DFT results

ZrHf2N2 [R3m, #160] | PET-OMat-S (machine-learned potential) | conventional cell volume (hexagonal axes) 212.5 Å³ | number of formula units Z 3
InSnO3I [Pmmm] | SevenNet-0 (machine-learned potential) | conventional cell volume (Z = 1) 106.7 Å³
CoMo7 [R-3m, #166] | GGA-PBEsol (remark: not the ground state) | conventional cell volume (hexagonal axes) 355.3 Å³ | number of atoms in the cell 24
CoMnGe2 [P21, #4] | r2SCAN meta-GGA | conventional cell volume 104.1 Å³ | number of atoms in the cell 8